Computed values

- Sc3Co8Al (R3m): DFT (r2SCAN) intraband plasma frequency 3.02 eV, Fermi velocity v$_F$ (rms) 2.09 ×10⁵ m/s, bulk resistivity × electron mean free path 13.8 ×10⁻¹⁶ Ω m², lowest Drude plasma frequency 2.96 eV, plasma frequency along the direction where it is highest 3.14 eV, resistivity × MFP along the best axis 13.5 ×10⁻¹⁶ Ω m²
- MnNi$_3$Ge$_2$ (P2$_1$/m): DFT (r2SCAN) calculated density 8.29 g/cm3, decomposition energy ΔE$_d$ (compound minus competing phases) 28 meV/atom, cohesive energy per atom 4.43 eV/atom, DOS at E$_F$ 0.51 per eV per atom
- Tl$_5$NpS$_5$ (P$\bar{1}$): r2SCAN+rVV10 electron effective mass 3.10 m0
- Pnnm FeAs2(010) on Fd-3m Si(111), fit 4: r2SCAN+rVV10 shortest nearest-neighbor distance across the interface 2.38 Å